Simulation summary

With r²SCAN, we obtain for the gold indium sulfide AuInS2 (space group R-3m) (at 600 K) a frequency at 50% cumulative lattice thermal conductivity of 36 cm-1 and a frequency at 90% cumulative lattice thermal conductivity of 107 cm-1.
With r²SCAN, we obtain for Mg2BN2Cl (space group Pbca) (at 600 K) a frequency at 50% cumulative lattice thermal conductivity of 54 cm-1 and a frequency at 90% cumulative lattice thermal conductivity of 334 cm-1.
Calculations on MnCrO4 (space group Cmcm) (at 300 K) with r²SCAN+U yield a frequency at 50% cumulative lattice thermal conductivity of 76 cm-1 and a frequency at 90% cumulative lattice thermal conductivity of 173 cm-1.
Calculations on BaCu(CO3)F2 (space group P6_3/m) (at 300 K) with r²SCAN yield a frequency at 50% cumulative lattice thermal conductivity of 52 cm-1 and a frequency at 90% cumulative lattice thermal conductivity of 221 cm-1.